First-principles data

crystal & method & remark & vibrational entropy (300 K) [k_B per atom] & ZPVE [meV atom⁻¹] \\
\hline
amorphous Fe56Ni20Nb16Co8 & DFT (r2SCAN) & a learned potential made the glass; some cells are partly ordered & 3.73 & 34.8 \\